Computed values

HSE06 predicts that calcium lanthanum gallium oxide (Ca₂LaGa₃O₈) (Pmc2₁, orthorhombic) has a magnetic moment per formula unit of 0.00 μB.

r2SCAN-L predicts that Cu3Au-type Ni₃In has a magnetic moment per formula unit of 0.79 μB.